orthorhombic RbTlAl₂O₄ in Pmn2₁
functional: Boltzmann equation in r2SCAN
r2SCAN coherence fraction κ_C/(κ_P + κ_C) at room temperature: 33 %
ratio of κ_L in the most conductive direction to that in the least conductive at room temperature (Boltzmann transport, r²SCAN): 1.55
lattice contribution to the thermal conductivity along the least conducting axis at room temperature, calculated by solving the BTE with the r²SCAN functional: 1.73 W/(m K)
mean phonon Γ/ω (r2SCAN, 300 K): 7.3 %
orientation-averaged phonon thermal conductivity at room temperature from r²SCAN Boltzmann transport calculations: 2.09 W/(m K)